Simulation summary

compound; space group; method; calculated band gap in the presence of spin-orbit coupling [eV]
copper scandium telluride Cu2ScTe3; C2/m, No. 12; DFT-HSE06; 0.00